According to HSE, Cd2InAsS2 (Imm2, No. 44) has a cell volume (Z = 2) of 319.0 Å³ and a volume per atom of 26.58 Å³. At the r2SCAN+U level, CuVO3 (Im-3, No. 204) shows a unit cell volume of 380.4 Å³ and a number of formula units Z of 8.